{"formula": "tetragonal HfFe₆Ir", "sg": "P4/mmm", "xc": "WC", "remark": "doubtful: it includes the strain energy of another functional's geometry", "ΔEf [eV atom⁻¹]": -0.04}